derived from HSE06, and from the Bethe-Salpeter equation (on r2SCAN's bands, from G0W0's gap), with any spin-orbit correction gives the yttrium indium oxide Y3InO6 in R-3, No. 148 a photon energy of the first bright exciton, with its try's spin-orbit shift of 5.57 eV.